Computed values

r²SCAN gives tetragonal Ca2AgSn5 (I-42m, tetragonal) a plasma frequency of 4.53 eV, a rms Fermi velocity of 7.06 ×10⁵ m/s, a resistivity times mean free path of 18.8 ×10⁻¹⁶ Ω m², a lowest plasma frequency of 3.43 eV, a highest plasma frequency of 4.99 eV and a resistivity times mean free path along best axis of 16.5 ×10⁻¹⁶ Ω m².

r²SCAN predicts that Y3IrAgAuIn3 (P-6) has a plasma frequency of 3.63 eV, a rms Fermi velocity of 4.81 ×10⁵ m/s, a resistivity times mean free path of 20.2 ×10⁻¹⁶ Ω m², a lowest plasma frequency of 2.66 eV, a highest plasma frequency of 5.04 eV and a resistivity times mean free path along best axis of 11.2 ×10⁻¹⁶ Ω m².

r²SCAN predicts that cubic BaMg3Au (Pm-3m, cubic) has a plasma frequency of 2.86 eV, a rms Fermi velocity of 5.82 ×10⁵ m/s, a resistivity times mean free path of 38.0 ×10⁻¹⁶ Ω m² and a spin polarisation of current of 47 %.

r²SCAN predicts that Zr3Ru (Immm) has a plasma frequency of 4.23 eV, a rms Fermi velocity of 3.80 ×10⁵ m/s, a resistivity times mean free path of 11.3 ×10⁻¹⁶ Ω m², a lowest plasma frequency of 3.77 eV, a highest plasma frequency of 4.60 eV and a resistivity times mean free path along best axis of 9.56 ×10⁻¹⁶ Ω m².

r²SCAN gives Mg3In2Ga2 (P-1) a plasma frequency of 6.74 eV, a rms Fermi velocity of 10.3 ×10⁵ m/s, a resistivity times mean free path of 11.9 ×10⁻¹⁶ Ω m², a lowest plasma frequency of 5.91 eV, a highest plasma frequency of 7.50 eV and a resistivity times mean free path along best axis of 10.1 ×10⁻¹⁶ Ω m².

r²SCAN predicts that NbNiCu (Immm) has a plasma frequency of 5.44 eV, a rms Fermi velocity of 4.61 ×10⁵ m/s, a resistivity times mean free path of 8.16 ×10⁻¹⁶ Ω m², a lowest plasma frequency of 5.14 eV, a highest plasma frequency of 5.98 eV and a resistivity times mean free path along best axis of 7.39 ×10⁻¹⁶ Ω m².

r²SCAN gives orthorhombic Pd5Te (Cmmm, orthorhombic) a plasma frequency of 3.94 eV, a rms Fermi velocity of 3.94 ×10⁵ m/s, a resistivity times mean free path of 13.7 ×10⁻¹⁶ Ω m², a lowest plasma frequency of 3.28 eV, a highest plasma frequency of 4.45 eV and a resistivity times mean free path along best axis of 10.7 ×10⁻¹⁶ Ω m².

r²SCAN predicts that hexagonal MgAu2Ga2 (P6_3/mmc, hexagonal) has a plasma frequency of 7.20 eV, a rms Fermi velocity of 10.4 ×10⁵ m/s, a resistivity times mean free path of 10.4 ×10⁻¹⁶ Ω m², a lowest plasma frequency of 7.05 eV, a highest plasma frequency of 7.48 eV and a resistivity times mean free path along best axis of 9.87 ×10⁻¹⁶ Ω m².

r²SCAN predicts that rhombohedral Fe3Al (R-3m, rhombohedral) has a plasma frequency of 5.09 eV, a rms Fermi velocity of 5.18 ×10⁵ m/s, a resistivity times mean free path of 11.4 ×10⁻¹⁶ Ω m², a lowest plasma frequency of 4.88 eV, a highest plasma frequency of 5.49 eV and a resistivity times mean free path along best axis of 9.84 ×10⁻¹⁶ Ω m².

r²SCAN gives orthorhombic Ti3ZnAl2 (Cmmm, orthorhombic) a plasma frequency of 3.64 eV, a rms Fermi velocity of 5.06 ×10⁵ m/s, a resistivity times mean free path of 20.0 ×10⁻¹⁶ Ω m², a lowest plasma frequency of 2.55 eV, a highest plasma frequency of 4.17 eV and a resistivity times mean free path along best axis of 15.6 ×10⁻¹⁶ Ω m².

r²SCAN gives hexagonal Zr5Au3S (P6_3/mcm, hexagonal) a plasma frequency of 2.11 eV, a rms Fermi velocity of 2.02 ×10⁵ m/s, a resistivity times mean free path of 25.6 ×10⁻¹⁶ Ω m², a lowest plasma frequency of 1.52 eV, a highest plasma frequency of 2.97 eV and a resistivity times mean free path along best axis of 14.8 ×10⁻¹⁶ Ω m².

r²SCAN gives orthorhombic SrCaAuSi3 (Fmmm, orthorhombic) a plasma frequency of 1.89 eV, a rms Fermi velocity of 5.12 ×10⁵ m/s, a resistivity times mean free path of 71.4 ×10⁻¹⁶ Ω m², a lowest plasma frequency of 1.49 eV, a highest plasma frequency of 2.38 eV and a resistivity times mean free path along best axis of 46.8 ×10⁻¹⁶ Ω m².

r²SCAN predicts that tetragonal YPd2In7 (I4/mmm, tetragonal) has a plasma frequency of 5.25 eV, a rms Fermi velocity of 8.89 ×10⁵ m/s, a resistivity times mean free path of 17.1 ×10⁻¹⁶ Ω m², a lowest plasma frequency of 4.18 eV, a highest plasma frequency of 5.71 eV and a resistivity times mean free path along best axis of 14.8 ×10⁻¹⁶ Ω m².

r²SCAN gives CuAg2Au9 (P4/mmm) a plasma frequency of 7.72 eV, a rms Fermi velocity of 12.0 ×10⁵ m/s, a resistivity times mean free path of 10.3 ×10⁻¹⁶ Ω m², a lowest plasma frequency of 7.71 eV, a highest plasma frequency of 7.73 eV and a resistivity times mean free path along best axis of 10.3 ×10⁻¹⁶ Ω m².

r²SCAN gives tetragonal Mn3Fe4 (I4/mmm, tetragonal) a plasma frequency of 3.27 eV, a rms Fermi velocity of 2.64 ×10⁵ m/s, a resistivity times mean free path of 13.5 ×10⁻¹⁶ Ω m², a lowest plasma frequency of 1.49 eV, a highest plasma frequency of 3.87 eV and a resistivity times mean free path along best axis of 9.85 ×10⁻¹⁶ Ω m².

r2SCAN+rVV10 gives monoclinic La4Bi2N2S (C2/m, monoclinic) a plasma frequency of 2.02 eV, a rms Fermi velocity of 4.47 ×10⁵ m/s, a resistivity times mean free path of 57.1 ×10⁻¹⁶ Ω m², a lowest plasma frequency of 0.58 eV, a highest plasma frequency of 2.46 eV and a resistivity times mean free path along best axis of 37.5 ×10⁻¹⁶ Ω m².